Calculated properties

- PbC2O4 (C2/c): r²SCAN+rVV10 frequency of the lowest Γ-point optical mode (negative values denote imaginary frequencies) 68.51 cm^-1
- Y2ZrScP2 (Immm, no. 71), +1.6% (001) biaxial strain, out-of-plane dimension fixed: DFT-r2SCAN frequency of the lowest Γ-point optical mode (negative values denote imaginary frequencies) 121.3 cm^-1